Simulation summary

Formula; Space group; Method; Root-mean-square displacement of K along one axis at 0 K [Å]; Root-mean-square displacement of Gd along one axis at 0 K [Å]; Root-mean-square displacement of Si along one axis at 0 K [Å]; Root-mean-square displacement of O along one axis at 0 K [Å]
K₃GdSi₂O₇; P6₃/mcm; r²SCAN; 0.062; 0.031; 0.042; 0.066